Simulation summary

According to r²SCAN, Zr3NbBe3Si3 (space group Amm2) has a unit cell volume (Z = 2) of 299.4 Å³.